Computed values

Ca7Mg2Sb2Te6 (P-3m1, no. 164) was studied in r2SCAN+rVV10, where its cell volume (Z = 1) equals 525.3 Å³.